Calculated properties

Li5Cu9S9 [R3m] (no spin) was studied in r2SCAN, where its D_calc equals 4.25 g/cm^3, its cohesive energy equals 3.68 eV per atom and its N(E_F) equals 0.456 per eV per atom.